Simulation summary

With r²SCAN shifted to the HSE06 gap, we obtain for Li4Ba2SrAs4 in Immm a calculated absorption onset energy minus bandgap of 1.12 eV, a threshold energy for direct absorption of 10 per micrometer of 2.58 eV, a direct optical absorption coefficient α at λ = 589 nm of 8.1 per μm and an ideal solar cell efficiency η (thickness L = 0.5 μm, direct absorption) of 9.6 %.

Calculations on Ni3TiSb2(PO4)6 in R3 with r²SCAN+U shifted to the HSE06 gap yield a calculated absorption onset energy minus bandgap of 0.21 eV, a threshold energy for direct absorption of 10 per micrometer of 3.96 eV, a direct optical absorption coefficient α at λ = 589 nm of 0.00 per μm and an ideal solar cell efficiency η (thickness L = 0.5 μm, direct absorption) of 7.3 %.

Calculations on Sc2PuCl6 in C2/m with r²SCAN+rVV10 shifted to the HSE06 gap yield a calculated absorption onset energy minus bandgap of 0.06 eV, a threshold energy for direct absorption of 10 per micrometer of 1.50 eV, a direct optical absorption coefficient α at λ = 589 nm of 24 per μm and an ideal solar cell efficiency η (thickness L = 0.5 μm, direct absorption) of 19.6 %.

With r²SCAN shifted to the HSE06 gap, we obtain for Na2Pu2O7 in C2/m a calculated absorption onset energy minus bandgap of 0.01 eV, a threshold energy for direct absorption of 10 per micrometer of 1.89 eV, a direct optical absorption coefficient α at λ = 589 nm of 13 per μm and an ideal solar cell efficiency η (thickness L = 0.5 μm, direct absorption) of 25.2 %.

Calculations on GeSb4Te6S in P-3m1 with r²SCAN+rVV10 shifted to the HSE06 gap yield a calculated absorption onset energy minus bandgap of 0.13 eV, a threshold energy for direct absorption of 10 per micrometer of 1.03 eV, a direct optical absorption coefficient α at λ = 589 nm of 120 per μm and an ideal solar cell efficiency η (thickness L = 0.5 μm, direct absorption) of 12.7 %.

Calculations on Rb3Sc2CrTe6 in C2/m with r²SCAN+rVV10 shifted to the HSE06 gap yield a calculated absorption onset energy minus bandgap of 0.20 eV, a threshold energy for direct absorption of 10 per micrometer of 2.16 eV, a direct optical absorption coefficient α at λ = 589 nm of 6.9 per μm and an ideal solar cell efficiency η (thickness L = 0.5 μm, direct absorption) of 27.4 %.

With r²SCAN+rVV10 shifted to the HSE06 gap, we obtain for Rb2ZrAs2 in Ibam a calculated absorption onset energy minus bandgap of 0.14 eV, a threshold energy for direct absorption of 10 per micrometer of 1.59 eV, a direct optical absorption coefficient α at λ = 589 nm of 15 per μm and an ideal solar cell efficiency η (thickness L = 0.5 μm, direct absorption) of 29.3 %.

Calculations on KYCu2O4 in P4/mmm with r²SCAN shifted to the HSE06 gap yield a calculated absorption onset energy minus bandgap of 0.87 eV, a threshold energy for direct absorption of 10 per micrometer of 3.32 eV, a direct optical absorption coefficient α at λ = 589 nm of 0.00 per μm and an ideal solar cell efficiency η (thickness L = 0.5 μm, direct absorption) of 1.7 %.

Calculations on VSb3(PO4)6 in P1 with r²SCAN+U shifted to the HSE06 gap yield a calculated absorption onset energy minus bandgap of 0.73 eV, a threshold energy for direct absorption of 10 per micrometer of 5.84 eV, a direct optical absorption coefficient α at λ = 589 nm of 0.00 per μm and an ideal solar cell efficiency η (thickness L = 0.5 μm, direct absorption) of 2.5 %.

Calculations on YCuSeS in P3m1 with r²SCAN shifted to the HSE06 gap yield a calculated absorption onset energy minus bandgap of 0.59 eV, a threshold energy for direct absorption of 10 per micrometer of 2.99 eV, a direct optical absorption coefficient α at λ = 589 nm of 0.00 per μm and an ideal solar cell efficiency η (thickness L = 0.5 μm, direct absorption) of 5.4 %.

Calculations on Li3YSc2Te6 in C2/m with r²SCAN shifted to the HSE06 gap+SOC yield a calculated absorption onset energy minus bandgap of 0.79 eV, a threshold energy for direct absorption of 10 per micrometer of 2.16 eV, a direct optical absorption coefficient α at λ = 589 nm of 8.3 per μm and an ideal solar cell efficiency η (thickness L = 0.5 μm, direct absorption) of 12.2 %.

With r²SCAN+rVV10 shifted to the HSE06 gap, we obtain for Tl2USnTe4 in P2/m a calculated absorption onset energy minus bandgap of 0.55 eV, a threshold energy for direct absorption of 10 per micrometer of 2.02 eV, a direct optical absorption coefficient α at λ = 589 nm of 17 per μm and an ideal solar cell efficiency η (thickness L = 0.5 μm, direct absorption) of 16.5 %.